Calculated properties

r2SCAN+U+rVV10, by a search for non-collinear orders run on trigonal Cu3FeGaRh3O9 (space group #156) finished: M_tot (noncollinear) = 0.00 μB per formula unit
the Boltzmann equation for a metal (on r2SCAN's electron-phonon coupling, with PBEsol's spin-orbit correction) run on Y3P2Te (space group P-3m1) finished: electron mean free path λ at 300 K (r2SCAN, with any SOC correction) = 16.3 nm, phonon contribution to the electrical resistivity at 300 K at the r2SCAN level, with any spin-orbit coupling (SOC) correction included = 18.80 micro-ohm cm, r2SCAN square-wire resistivity ρ (w = 8 nm, T = 300 K, any SOC correction included) = 37.2 micro-ohm cm, τ_Drude (300 K, r2SCAN, SOC-corrected where applicable) = 22.7 fs, maximum-to-minimum directional resistivity ratio from r2SCAN with any spin-orbit coupling correction = 4.48, ρph(300 K) along the best-conducting direction (r2SCAN, SOC-corrected where applicable) = 13.93 micro-ohm cm
r2SCAN+rVV10 and HSE06 run on monoclinic iron(II) thiocyanate (Fe(SCN)2) (space group #12) finished: optical permittivity ε_opt = 4.02, ε_ion = 2.34, optical index n = 2.00, optical anisotropy Δn = 0.649, R (below Eg) = 0.112, electronic polarizability αe = 13.8 Å³ per formula unit
r2SCAN+rVV10 run on DyInI3Br (space group P21/c) finished: Young's modulus = 16 GPa
DFT (r2SCAN) run on Ag3Cr2TiSe6 (space group C2/m) finished: n(Se 4p) per atom summed over filled states = 4.7, mean energy of the filled selenium 4p states measured from the Fermi level = -3.60 eV
DFT (r2SCAN) run on Li4TiOsO6 (space group C2) finished: mean atoms-in-molecules (AIM) charge on Li = 0.90 e, mean atoms-in-molecules (AIM) charge on Ti = 2.20 e, mean atoms-in-molecules (AIM) charge on Os = 1.94 e, mean atoms-in-molecules (AIM) charge on O = -1.29 e
r2SCAN+SOC run on triclinic Ba2UO2(PO4)2 (space group #2), hole carriers (remark: The holes are so heavy that they may hop rather than move in bands, which the calculation assumes) finished: Seebeck coefficient at 900 K and a carrier concentration of 1e+18 cm⁻³ = 785 μV/K, Seebeck coefficient at 900 K and a carrier concentration of 1e+19 cm⁻³ = 587 μV/K, Seebeck coefficient at 900 K and a carrier concentration of 1e+20 cm⁻³ = 388 μV/K, Seebeck coefficient at 900 K and a carrier concentration of 1e+21 cm⁻³ = 191 μV/K
DFT (r2SCAN) run on orthorhombic MgHgSnS4 (space group #74), Sn-119 Moessbauer spectrometry finished: Sn isomer shift relative to CaSnO3 or SnO2 = 1.15 mm/s, ΔEQ(Sn) = 0.60 mm/s, tin electric field gradient (Vzz) = -6.98 ×10²¹ V/m², η of the EFG at Sn = 0.43
DFT (r2SCAN) run on trigonal Ba2SrAu3 (space group #164) finished: reflectivity for light of wavelength 450 nm = 14 %, reflectivity for light of wavelength 550 nm = 43 %, reflectivity for light of wavelength 633 nm = 48 %, reflectivity for light of wavelength 650 nm = 48 %
PBEsol+SOC run on monoclinic Cu2NiSiO4 (space group #10) finished: calculated band gap = 0.66 eV
DFT (r2SCAN) run on orthorhombic SrPdIn (space group #62) finished: plasma energy ħω_p = 3.8 eV, Fermi velocity vF (rms) = 0.55 ×10⁶ m/s, logarithmic average phonon frequency ω_log = 9.6 meV, Allen–Dynes root-mean-square phonon frequency ω2 = 11 meV, electron-phonon coupling constant λ times mean square phonon energy = 38 meV², phonon energy ħω where cumulative λ(ω) reaches λ/2 = 10 meV
DFT (r2SCAN) run on orthorhombic Hf2ZrC3 (space group #62) finished: density of states at the Fermi level = 0.12 per eV per atom